Computed values

According to MACE-MPA-0 (machine-learned potential), In2AlP2Sb in Imm2 has a volume of the conventional unit cell of 328.1 Å³ and a number of atoms in the cell of 12. At the r2SCAN level, Nb12Se3S in Fm-3 shows a volume of the conventional unit cell of 1074 Å³ and a number of formula units Z of 4. At the r2SCAN+rVV10 level, Th6Si2PTe3 in C2/m shows a volume of the unit cell of 698.9 Å³, a number of atoms in the cell of 24 and a volume per atom of 29.12 Å³. According to HSE06, NbCo4Al in F-43m has a volume of the conventional unit cell (24 atoms) of 281.0 Å³. At the LDA level, GaAl6P4As3 in R3m shows a unit cell volume (hexagonal axes, Z = 3) of 878.8 Å³ and a volume per atom of 20.92 Å³. At the MACE-MPA-0 (machine-learned potential) level, AlIn3Ge4O14 in R-3m shows a unit cell volume (hexagonal axes) of 696.5 Å³ and a number of formula units Z of 3. At the PET-OMat-S (machine-learned potential) level, Zn4SeTeS2 in Cm shows a unit-cell volume of 372.6 Å³ and a number of formula units Z of 2. According to rigid-ion Morse (force field), CaZnO2 in P-4m2 (remark: doubtful: it relaxed to a cell whose proportions differ from the given one's by over 8%) has a unit-cell volume (Z = 1) of 50.54 Å³ and a volume per atom of 12.63 Å³. At the r2SCAN level, NiZnC4N4 in P42/mcm shows a unit cell volume of 355.8 Å³ and a number of atoms in the cell of 20. At the HSE06 level, Pb2HgSSe2 in P3m1 shows a cell volume of 208.2 Å³, a number of formula units Z of 1 and a volume per atom of 34.69 Å³. According to PBE+D3(BJ), 2H-tantalum(IV) sulfide has a cell volume of 113.4 Å³ and a number of atoms in the cell of 6. According to r2SCAN, Sc3GaO in Pm-3m has a conventional cell volume (Z = 1) of 81.55 Å³ and a volume per atom of 16.31 Å³. According to r2SCAN+rVV10, Sn2O4Se in Imm2 has a volume of the conventional unit cell (70 atoms) of 989.1 Å³. At the revPBE level, GaAl2P2As in Imm2 shows a unit cell volume of 266.9 Å³ and a number of formula units Z of 2. At the r2SCAN level, NbVO5 in P4/nmm shows a cell volume (Z = 2) of 187.5 Å³. According to r2SCAN, Mg4BeCdTe6 in Cm has a unit-cell volume of 766.3 Å³, a number of atoms in the cell of 24 and a volume per atom of 31.93 Å³.